At the r2SCAN meta-GGA level, CuBSeS [#9] shows a unit cell volume of 246.7 Å³ and a number of formula units Z of 4.

According to DFT (PBEsol), Pb6MoW3O18 [#146] has a volume of the unit cell (hexagonal axes) of 1310 Å³ and a number of atoms in the cell of 84.